Computed values

- monoclinic Rb2SiH2F4 (C2/m): r2SCAN electron mass (along b) 0.95 m_e, electron mass (at 8° from the normal to the bc plane) 0.96 m_e, electron mass (at 8° from c) 2.8 m_e
- C7H6Cl4N2O2 (Cc): r2SCAN+rVV10 electron mass (along a) 2.2 m_e, electron mass (along c) 7.6 m_e
- orthorhombic CuInNpSe3 (Cmcm): r2SCAN+rVV10 electron mass (along c) 2.5 m_e, electron mass (along a) 2.8 m_e, electron mass (along b) 4.1 m_e
- trigonal Rb3Pb2CoF9 (P-3m1): r2SCAN+U electron mass (in the ab plane) 17 m_e, electron mass (along c) 14 m_e
- orthorhombic SrBi2Ta2O9 (Cmc21): r2SCAN+rVV10 electron mass (along c) 0.51 m_e, electron mass (along b) 0.94 m_e, electron mass (along a) 21 m_e
- orthorhombic Cs2Li2TiSe4 (C222): r2SCAN+rVV10 electron mass (along a) 1.3 m_e, electron mass (along c) 1.7 m_e, electron mass (along b) 5.9 m_e
- rhombohedral Sm6IrO12 (R-3): r2SCAN electron mass (in the ab plane) 26 m_e, electron mass (along c) 32 m_e
- Y2NiTiO6 (R3): r2SCAN+U electron mass (in the ab plane) 6.7 m_e, electron mass (along c) 8.1 m_e